Simulation summary

Compound & Symmetry & Method & Energy to promote an f electron to empty band states (Hubbard-I limit) [eV] \\
\hline
SmTaO$_4$ & P2$_1$/c & DFT (PBEsol) & 7.3 \\
SmGa & Cmcm & DFT (PBEsol) & 5.1 \\